First-principles data

Cd (P6/mmm)
functional: LDA
volume of the conventional unit cell: 60.91 Å³
number of atoms in the cell: 3

tetragonal SrCaCu2O4 (I4/mmm)
functional: LDA
volume of the conventional unit cell: 190.0 Å³
number of formula units Z: 2